Calculated properties

Within r2SCAN with HSE06 band edges, a vacant O site in α-Mg2SiO4 (8d site (0.16, 0.53, 0.28)) (remark: further charges may be stable) is found to have a PL FWHM (300 K, electron capture, initial charge +1) of 0.81 eV.
A vacant Al site in chalcopyrite GaAlP2 was studied in r2SCAN with HSE06 band edges (remark: further charges may be stable), where its emission bandwidth at 300 K for hole capture by a center of charge -2 equals 0.23 eV.
Within r2SCAN with HSE06 band edges, a vacant O site in Ba2InGaO5 in No. 74 (8g (0.25, 0.01, 0.25)) (remark: further charges may be stable) is found to have an emission bandwidth at 300 K for hole capture by a center of charge +1 of 0.53 eV.